Computed values

| Crystal | Space group | Theory | Remark | Result |
|---|---|---|---|---|
| P6/mmm NbB2(10-11) grown on P4/nmm LaOCl(001) | - | r2SCAN+rVV10 | this method failed a lab check: work of separation | work of separation (WoS) 0.63 J m⁻² |
| Cs2P2S6 | #71 | r2SCAN+rVV10 and r2SCAN | - | electron Fröhlich coupling constant 2.64; electron polaron binding energy 57 meV; polaron effective mass m*p (electron) 1.8 mₑ; hole polaron coupling constant (Froehlich alpha) 3.34; polaron binding energy Ep (holes) 72 meV; polaron-renormalised hole mass 3.7 mₑ |